{"formula": "Ru2Ag2Co", "sg": "R3m", "xc": "PBEsol+DMFT", "electronic heat capacity coefficient γ [mJ/(mol K²)]": 24.990}